Researchers measured Al3Dy (Ni3Ti type, P63/mmc, 16 atoms per cell) and found that its volume of the conventional unit cell is 306.6 Å³, or 19.16 Å³ per atom.